Computed values

r2SCAN+U predicts that Zn2Al3CrO8 in R-3m has a vibrational entropy (50 K) of 4 J/(mol K), a vibrational entropy (100 K) of 29 J/(mol K), a vibrational entropy (200 K) of 106 J/(mol K), a vibrational entropy (298 K) of 189 J/(mol K), a vibrational entropy (600 K) of 386 J/(mol K) and a vibrational entropy (1000 K) of 553 J/(mol K).